ZrSnTe in P4/nmm by DFT-r2SCAN -> shear modulus 58.1 GPa, Young's modulus 143 GPa, Poisson ratio 0.23, density 7.61 g/cm³, hydrostatic bulk modulus 88.3 GPa, universal anisotropy index 0.20; vs observed: density 7.826 g/cm³ (tetragonal, calculated from X-ray cell)
K8Bi2Po in Immm by r2SCAN+rVV10 -> calculated least direct gap 0.54 eV, calculated band gap with spin-orbit coupling 0.19 eV